First-principles data

crystal	method	remark	n (λ = 1550 nm)
amorphous Ge22Se66S7Te5	r²SCAN with HSE06's shift	a learned potential made the glass	2.508
amorphous Sb29Ge26Te40Se5	r²SCAN with HSE06's shift	a learned potential made the glass	5.153
indium-germanium-selenium glass (13 at.% In, 19 at.% Ge and 68 at.% Se)	r²SCAN with HSE06's shift	a learned potential made the glass	2.661
amorphous As15Se85	r²SCAN with HSE06's shift	a learned potential made the glass	2.725